## ZnAl2Te4 (I-4)
r²SCAN+rVV10 results
specific isochoric heat capacity cv at T = 298 K: 0.259 kJ/(kg K)

## SrMg2Bi2 (P-3m1)
r²SCAN+rVV10 results
specific isochoric heat capacity cv at T = 298 K: 0.216 kJ/(kg K)

## Na2Ho2B2TeO10 (P2_1/c)
r²SCAN results
specific isochoric heat capacity cv at T = 298 K: 0.433 kJ/(kg K)

## Rb5CuO2Te (P4/mmm)
r²SCAN+rVV10 results
specific isochoric heat capacity cv at T = 298 K: 0.323 kJ/(kg K)

## Ca2ZnPN (P2_1/m)
r²SCAN results
specific isochoric heat capacity cv at T = 298 K: 0.574 kJ/(kg K)

## SrCaO2 (I4_1/amd)
r²SCAN results
specific isochoric heat capacity cv at T = 298 K: 0.545 kJ/(kg K)

## CoBO3 (R-3c)
r²SCAN+U results
specific isochoric heat capacity cv at T = 298 K: 0.593 kJ/(kg K)

## Ca4SbPO (I4mm)
r²SCAN results
specific isochoric heat capacity cv at T = 298 K: 0.485 kJ/(kg K)

## MgInGaSe4 (I-4)
r²SCAN+rVV10 results
specific isochoric heat capacity cv at T = 298 K: 0.313 kJ/(kg K)

## MnAsO4 (P2_1/c)
r²SCAN+U results
specific isochoric heat capacity cv at T = 298 K: 0.549 kJ/(kg K)